Simulation summary

triclinic indium aluminum gallium telluride (In$_2$AlGaTe$_6$) in P1, No. 1 by r²SCAN → volume of the conventional unit cell 347.5 Å³, number of formula units Z 1
2H-LiTaS2 in P63/mmc by r²SCAN → volume of the conventional unit cell (Z = 2) 126.0 Å³
hexagonal barium manganese iron fluoride (BaMn$_3$FeF$_{11}$) in P6$_3$, No. 173 by r²SCAN → volume of the conventional unit cell (Z = 2) 445.1 Å³, volume per atom 13.91 Å³
monoclinic scandium niobium aluminum carbide (Sc$_4$Nb$_2$Al$_3$C$_3$) in C2/c, No. 15 by r²SCAN → volume of the conventional unit cell (Z = 4) 785.8 Å³
HfPtSi in F-43m by MACE-MPA-0 (machine-learned potential) → volume of the conventional unit cell (12 atoms) 225.6 Å³
tetragonal Ba$_2$TiO$_3$F$_2$ in P4/nmm, No. 129 by SevenNet-l3i5 (machine-learned potential) → volume of the conventional unit cell (Z = 2) 260.1 Å³
MnMo2O4 in I41/amd by r2SCAN+U → volume of the conventional unit cell (28 atoms) 352.0 Å³, volume per atom 12.57 Å³
orthorhombic Mo-Ag compound MoAg$_2$ in Immm, No. 71 by r2SCAN+D3(BJ) → volume of the conventional unit cell 97.90 Å³, number of formula units Z 2, volume per atom 16.32 Å³
tetragonal W-Co compound WCo$_3$ in I4/mmm, No. 139 by r²SCAN → volume of the conventional unit cell (Z = 2) 92.08 Å³
monoclinic Cu-Al compound Cu$_3$Al$_4$ in C2/m, No. 12 by PBE → volume of the conventional unit cell (14 atoms) 198.1 Å³, volume per atom 14.15 Å³
rhombohedral barium calcium germanide (BaCa$_3$Ge$_8$) in R32, No. 155 by r²SCAN → volume of the conventional unit cell (hexagonal axes) 889.9 Å³, number of formula units Z 3
IrCuNi2Al4 in R-3m by HISS+SOC → volume of the conventional unit cell (hexagonal axes) 298.1 Å³, number of formula units Z 3
Zn2SSe in R3m by Stillinger-Weber (force field) → volume of the conventional unit cell (hexagonal axes, 12 atoms) 257.1 Å³, volume per atom 21.43 Å³
monoclinic ScTaO$_3$F$_2$ in C2/c, No. 15 by r²SCAN → volume of the conventional unit cell 369.0 Å³, number of formula units Z 4
hexagonal Fe-Pb compound FePb in P6/mmm, No. 191 by r2SCAN+rVV10 → volume of the conventional unit cell (Z = 3) 121.0 Å³, volume per atom 20.17 Å³
CoPdNi6 in P-6m2 by r²SCAN → volume of the conventional unit cell (Z = 1) 89.71 Å³
orthorhombic potassium titanium tantalum oxide (KTiTaO$_5$) in Pnma, No. 62 by PBEsol → volume of the conventional unit cell 447.7 Å³, number of atoms in the cell 32, volume per atom 13.99 Å³
alpha-caesium antimony chloride in P321, No. 150 by PBE → volume of the conventional unit cell 507.4 Å³, number of atoms in the cell 14
orthorhombic tantalum tungsten hydride (Ta$_2$WH$_3$) in Cccm, No. 66 by r²SCAN → volume of the conventional unit cell (Z = 4) 236.9 Å³
monoclinic thallium mercury sulfide (Tl$_2$Hg$_3$S$_4$) in C2/c, No. 15 by r2SCANh → volume of the conventional unit cell 967.7 Å³, number of atoms in the cell 36, volume per atom 26.88 Å³
hexagonal zirconium gold carbide (Zr$_3$AuC$_2$) in P6$_3$/mmc, No. 194 by r²SCAN → volume of the conventional unit cell (Z = 2) 188.6 Å³, volume per atom 15.72 Å³
cubic Ba$_3$SiS in Pm$\bar{3}$m, No. 221 by PBEsol → volume of the conventional unit cell (Z = 1) 201.7 Å³
Sc3Pt2Zn in P4/mmm by r²SCAN → volume of the conventional unit cell (Z = 1) 107.3 Å³
LaOI in P4/nmm by PBEsol+D3 → volume of the conventional unit cell (6 atoms) 147.1 Å³
CdBiO2I in I4mm by AM05 → volume of the conventional unit cell 205.9 Å³, number of atoms in the cell 10, volume per atom 20.59 Å³
rhombohedral Fe-Co-Pt compound FeCoPt$_5$ in R3m, No. 160 by r²SCAN → volume of the conventional unit cell (hexagonal axes, 21 atoms) 304.1 Å³, volume per atom 14.48 Å³
monoclinic KNaN$_2$Cl in C2/m, No. 12 by PBEsol → volume of the conventional unit cell 394.8 Å³, number of formula units Z 4, volume per atom 19.74 Å³
Ga4InAs2Sb3 in Imm2 by PBEsol → volume of the conventional unit cell 545.1 Å³, number of formula units Z 2, volume per atom 27.26 Å³
MnCu$_2$Al Heusler alloy in Fm$\bar{3}$m, No. 225 by PET-OMat-S (machine-learned potential) → volume of the conventional unit cell (Z = 4) 207.9 Å³
tetragonal ThNAt in P4/nmm, No. 129 by PET-MAD-S 1.6+D3(BJ) (machine-learned potential) → volume of the conventional unit cell (Z = 2) 165.3 Å³
tetragonal niobium carbide (Nb$_3$C$_2$) in P4/mbm, No. 127 by r2SCAN+SOC → volume of the conventional unit cell (10 atoms) 121.3 Å³, volume per atom 12.13 Å³
cubic GeTe in Fm-3m by PBE → volume of the conventional unit cell (Z = 4) 217.1 Å³